First-principles data

Fe13Ge3 (space group Pm-3m), at 300 K
functional: r²SCAN
frequency at 50% cumulative lattice thermal conductivity: 87 cm^-1
frequency at 90% cumulative lattice thermal conductivity: 228 cm^-1

Mg$_2$FeTeO$_6$ (space group P1), temperature: 600 K
functional: r2SCAN+U
frequency at 50% cumulative lattice thermal conductivity: 81 cm^-1
frequency at 90% cumulative lattice thermal conductivity: 172 cm^-1

Mg$_2$RuH$_4$ (space group Cmcm), temperature: 300 K
functional: r²SCAN
frequency at 50% cumulative lattice thermal conductivity: 75 cm^-1
frequency at 90% cumulative lattice thermal conductivity: 184 cm^-1

Cd$_2$P$_3$Cl (space group C2/c), temperature: 600 K
functional: r²SCAN
frequency at 50% cumulative lattice thermal conductivity: 33 cm^-1
frequency at 90% cumulative lattice thermal conductivity: 185 cm^-1

AgScSnSe$_4$ (space group Imma), temperature: 300 K
functional: r2SCAN+rVV10
frequency at 50% cumulative lattice thermal conductivity: 26 cm^-1
frequency at 90% cumulative lattice thermal conductivity: 99 cm^-1

CuCoV$_4$O$_{12}$ (space group P1), temperature: 300 K
functional: r2SCAN+U
frequency at 50% cumulative lattice thermal conductivity: 55 cm^-1
frequency at 90% cumulative lattice thermal conductivity: 367 cm^-1

GdMoO$_4$F (space group P2$_1$/c), temperature: 600 K
functional: r²SCAN
frequency at 50% cumulative lattice thermal conductivity: 45 cm^-1
frequency at 90% cumulative lattice thermal conductivity: 766 cm^-1

MnZr(AsO$_4$)$_2$ (space group I-4m2), temperature: 300 K
functional: r2SCAN+U
frequency at 50% cumulative lattice thermal conductivity: 81 cm^-1
frequency at 90% cumulative lattice thermal conductivity: 201 cm^-1

platinum cobalt oxide delafossite, temperature: 600 K
functional: r2SCAN+U
frequency at 50% cumulative lattice thermal conductivity: 113 cm^-1
frequency at 90% cumulative lattice thermal conductivity: 320 cm^-1

MgAl$_2$Te$_3$Se (space group P1), temperature: 600 K
functional: r2SCAN+rVV10
frequency at 50% cumulative lattice thermal conductivity: 35 cm^-1
frequency at 90% cumulative lattice thermal conductivity: 82 cm^-1

MgMnGa$_4$Se$_8$ (space group P-4), temperature: 600 K
functional: r2SCAN+rVV10
frequency at 50% cumulative lattice thermal conductivity: 35 cm^-1
frequency at 90% cumulative lattice thermal conductivity: 74 cm^-1

Co$_4$SnS$_8$ (space group F-43m), temperature: 300 K
functional: r²SCAN
frequency at 50% cumulative lattice thermal conductivity: 58 cm^-1
frequency at 90% cumulative lattice thermal conductivity: 123 cm^-1